First-principles data

1. cubic Cr4FeAgSe8 (F-43m): r2SCAN meta-GGA ΔEf -0.7 eV/atom
2. orthorhombic RbMnO2Cl3 (Pcca): r2SCAN+U+rVV10 ΔEf -1.3 eV/atom
3. Bi8Te3 (R-3m): r2SCAN+rVV10 ΔEf -0.1 eV/atom
4. orthorhombic W9N (Amm2): r2SCAN meta-GGA ΔEf 0.0 eV/atom
5. monoclinic CeRaCl4 (C2/c): r2SCAN+U ΔEf -2.7 eV/atom
6. tetragonal OsLaSi3 (I4mm): revTPSS ΔEf -0.7 eV/atom
7. tetragonal Zr2AgBaF11 (I41/a): r2SCAN meta-GGA ΔEf -3.7 eV/atom
8. monoclinic WSeF2 (C2/c): r2SCAN+U+rVV10 ΔEf -1.7 eV/atom
9. tetragonal Ru3Mn2V (P4/mmm): r2SCAN meta-GGA ΔEf -0.2 eV/atom
10. rhombohedral AGS (AgGaS2) (R-3m): r2SCAN meta-GGA ΔEf -0.5 eV/atom; vs lab value: AgGaS2 (I-42d): formation enthalpy = -302.8 kJ/mol (298 K, EMF)
11. orthorhombic Pd6RhMn (Fmmm): MACE-MPA-0 (machine-learned potential) ΔEf -0.1 eV/atom
12. MoMn2AlB4 (Pmmm): rSCAN (remark: doubtful: it includes the strain energy of another functional's geometry) ΔEf -0.4 eV/atom
13. SbBTe (R-3m): r2SCAN+rVV10 ΔEf 0.6 eV/atom
14. Ti3Ir3Al2 (P4/mmm): GGA-PBEsol ΔEf -0.8 eV/atom
15. Pb2ZrTiO6 (I4mm): r2SCAN meta-GGA ΔEf -2.6 eV/atom
16. wurtz-stannite CdCu2SiS4: BEEF-vdW ΔEf -0.5 eV/atom
17. MnPd5Au6 (Immm): r2SCAN meta-GGA ΔEf -0.2 eV/atom
18. trigonal diniobium nitride (Nb2N) (P-3m1): r2SCAN meta-GGA ΔEf -0.9 eV/atom; vs lab value: Nb2N (phase not stated): formation enthalpy = -248.6 kJ/mol (298 K)
19. tetragonal ytterbium orthovanadate (YbVO4) (I41/amd): r2SCAN meta-GGA ΔEf -3.1 eV/atom
20. tetragonal Bi2SnZn (I-42d): GGA-PBEsol ΔEf 0.1 eV/atom
21. beta-SbO2 (C2/c): r2SCAN meta-GGA ΔEf -1.5 eV/atom; vs lab value: SbO2 (phase not stated): formation enthalpy = -447.99 kJ/mol (298 K)
22. AlSiTe (R-3m): rVV10 ΔEf -0.2 eV/atom
23. tetragonal TiZnCu2S4 (I-42m): r2SCAN meta-GGA ΔEf -0.9 eV/atom
24. cubic Cu3Ta (Pm-3m): r2SCAN meta-GGA ΔEf 0.4 eV/atom
25. orthorhombic Rh2ScGe (Cmcm): r2SCAN meta-GGA ΔEf -0.9 eV/atom
26. tetragonal InMg2CuS4 (I-42m): r2SCAN meta-GGA ΔEf -1.1 eV/atom
27. triclinic Ge16IF31 (P1): r2SCAN+D4 ΔEf -2.1 eV/atom
28. trigonal Ni2TiLaGe2 (P-3m1): r2SCAN meta-GGA ΔEf -0.8 eV/atom
29. orthorhombic CuPbTe2O7 (Pbcm): r2SCAN meta-GGA ΔEf -1.1 eV/atom
30. monoclinic VZnAs2O7 (P21/c): r2SCAN+U ΔEf -1.7 eV/atom
31. Bi1.8Sb0.2Te3 (R-3m), random alloy: r2SCAN+rVV10 ΔEf -0.3 eV/atom
32. KAu2As (I-42d): GGA-PBEsol ΔEf -0.2 eV/atom